Task: estimate the r²SCAN, from the Fermi surface result for rhombohedral In2Ga3 (space group R-3m, rhombohedral).
Answer: mean free-carrier plasma frequency ω_pl 8.28 eV

Task: estimate the r²SCAN, from the Fermi surface result for Sr4MgIn3 (space group Im-3m).
Answer: mean free-carrier plasma frequency ω_pl 3.39 eV